First-principles data

r2SCAN gives NiCuTe (F-43m) (at 10 GPa) an a of 5.685 Å, a calculated density of 9.032 g cm⁻³, a mean nearest-neighbour (NN) spacing of 2.462 Å, a minimum distance from Te to its nearest neighbors of 2.462 Å, a distance from Te to its farthest first-shell neighbor of 2.462 Å and a relative volume change of -7.058 %.